Calculated properties

## stibnite Sb2S3 (Pnma)
AM05 results
cell volume V (20 atoms): 494.4 Å³

## CuNiO2 (No. 12)
r2SCAN+U results
cell volume V: 76.80 Å³
number of atoms in the cell: 8
volume per atom: 9.600 Å³

## AgAlSeS (No. 9)
r2SCAN+rVV10 results
cell volume V (Z = 4): 360.3 Å³

## GdCo2B2 (I4/mmm)
r2SCAN results
cell volume V (10 atoms): 120.0 Å³

## SrLaO2(O2) (No. 8)
r2SCAN results
cell volume V: 199.0 Å³
number of formula units Z: 2
volume per atom: 16.58 Å³

## In8Te2Se3S3 (No. 8)
r2SCAN+D3(BJ)-ATM results
cell volume V: 968.2 Å³
number of formula units Z: 2

## BaPbBr4 (No. 26)
r2SCAN+rVV10 results
cell volume V (Z = 2): 383.4 Å³

## Al5P3Sb2 (No. 160)
r2SCAN results
cell volume V (hexagonal axes, 30 atoms): 716.0 Å³
volume per atom: 23.87 Å³

## Ge4Se3S (No. 160)
r2SCAN+rVV10 results
cell volume V (hexagonal axes): 538.6 Å³
number of atoms in the cell: 24

## Sc4AgIn3 (No. 123)
r2SCAN results
cell volume V: 174.2 Å³
number of formula units Z: 1

## NbW2Re4 (No. 107)
PBEsol results
cell volume V: 214.7 Å³
number of atoms in the cell: 14

## AgGaO2 (P3m1)
PBEsol results
cell volume V (Z = 1): 52.70 Å³

## Ba3SrMg4 (No. 123)
PBEsol results
cell volume V (8 atoms): 305.2 Å³

## CdAs2 (No. 98)
r2SCAN+D4 results
cell volume V (Z = 4): 299.8 Å³

## GeP2 (No. 205)
PET-OMat-S (machine-learned potential) results
cell volume V: 220.6 Å³
number of atoms in the cell: 12

## YHf2B6 (No. 166)
PET-OMAD-S (machine-learned potential) results
cell volume V (hexagonal axes): 280.1 Å³
number of atoms in the cell: 27